Q: What does r2SCAN+U give for Ba2AlV2F11 (P32)?
A: The n(F 2p) per atom summed over filled states is 5.7 and the occupied F 2p band centre relative to the VBM is -6.28 eV.